MACE-MPA-0 (machine-learned potential) predicts that trigonal Sc<sub>2</sub>C in P-3m1, #164 has a unit-cell volume of 54.48 Å³ and a number of atoms in the cell of 3. r2SCAN+U predicts that NaV2O4 in C2/c has a unit-cell volume (Z = 4) of 332.6 Å³. DFT (r2SCAN) predicts that tetragonal In<sub>2</sub>Al<sub>3</sub>CuSe<sub>8</sub> in P-4, #81 has a unit-cell volume of 358.1 Å³, a number of atoms in the cell of 14 and a volume per atom of 25.58 Å³. r2SCAN+rVV10 predicts that V2O5 in Cm has a unit-cell volume of 879.2 Å³ and a number of atoms in the cell of 70. AM05 gives monoclinic Cr<sub>5</sub>Te<sub>8</sub> a unit-cell volume of 623.6 Å³ and a number of atoms in the cell of 26. DFT (r2SCAN) predicts that SmRhSn in P-62m has a unit-cell volume of 194.9 Å³ and a number of atoms in the cell of 9. DFT (r2SCAN) predicts that hexagonal Hf<sub>3</sub>N in P6<sub>3</sub>/mmc, #194 has a unit-cell volume (Z = 2) of 137.8 Å³ and a volume per atom of 17.22 Å³. DFT (PBEsol) gives HfTa3Nb4 in I4/mmm a unit-cell volume (32 atoms) of 573.7 Å³. r2SCAN+D4 predicts that tetragonal BiCaO<sub>2</sub>I in I4mm, #107 has a unit-cell volume (Z = 2) of 212.2 Å³. DFT (r2SCAN) predicts that tetragonal WNiEu<sub>2</sub>O<sub>6</sub> in I4/m, #87 has a unit-cell volume of 241.2 Å³ and a number of formula units Z of 2. r2SCAN+rVV10 gives EuAg8Hg15B8Se32 in P-4 a unit-cell volume (Z = 1) of 1530 Å³. DFT (r2SCAN) gives orthorhombic SnTi<sub>5</sub> in Cmmm, #65 a unit-cell volume (Z = 2) of 217.0 Å³. r2SCAN+U predicts that orthorhombic CoCu<sub>2</sub>HoBa<sub>2</sub>O<sub>7</sub> in Pmc2<sub>1</sub>, #26 has a unit-cell volume of 359.8 Å³ and a number of formula units Z of 2. DFT (r2SCAN) gives rhombohedral Al<sub>4</sub>Ga<sub>3</sub>InAs<sub>8</sub> in R3m, #160 a unit-cell volume (hexagonal axes) of 1128 Å³ and a number of formula units Z of 3. GFN1-xTB (tight binding) predicts that orthorhombic Ga<sub>5</sub>P<sub>2</sub>As<sub>3</sub> in Imm2, #44 has a unit-cell volume of 466.7 Å³ and a number of formula units Z of 2. PET-OMAD-S (machine-learned potential) predicts that Al2GeO in I-42d has a unit-cell volume (16 atoms) of 252.8 Å³. revTPSS gives B11 AuTi in P4/nmm, #129 a unit-cell volume of 66.00 Å³ and a number of formula units Z of 2. r2SCAN+rVV10 gives NbTi2Se6 in C2/m a unit-cell volume (Z = 2) of 407.4 Å³. PET-MAD-S 1.6 (machine-learned potential) predicts that tetragonal ZnHg<sub>2</sub>Sn<sub>2</sub>Se<sub>5</sub> in I-4m2, #119 has a unit-cell volume of 625.4 Å³ and a number of formula units Z of 2. DFT (PBEsol) gives rhombohedral AuCo<sub>3</sub>Ca<sub>2</sub> in R-3m, #166 a unit-cell volume (hexagonal axes, 18 atoms) of 291.1 Å³. WC predicts that AgAlS2 in R3m has a unit-cell volume (hexagonal axes, Z = 3) of 216.9 Å³. DFT (r2SCAN) predicts that tetragonal Al<sub>2</sub>InAs<sub>3</sub> in I-4m2, #119 has a unit-cell volume (12 atoms) of 295.0 Å³. PET-OMat-S (machine-learned potential) predicts that rhombohedral ordered In<sub>0.75</sub>Ga<sub>0.25</sub>As in R3m, #160 has a unit-cell volume (hexagonal axes) of 677.5 Å³ and a number of atoms in the cell of 24. hybrid DFT (HSE06) predicts that trigonal PbCa<sub>2</sub>Se<sub>3</sub> in P-3m1, #164 has a unit-cell volume of 164.5 Å³ and a number of formula units Z of 1.